Simulation summary

DyHoNa2Te4 (P2/m) by r2SCAN+rVV10 (remark: 4f levels left out) => E_hull 0.0 meV atom⁻¹, mass density 5.95 g/cm3, formation enthalpy with spin-orbit coupling -1.550 eV atom⁻¹
Ba4TiSb4 (P42/nmc), interstitial Ba, in the growth that favours it most by r2SCAN+rVV10 with HSE06 band edges (remark: further charges may be stable) => formation energy with the Fermi level at midgap 2.85 eV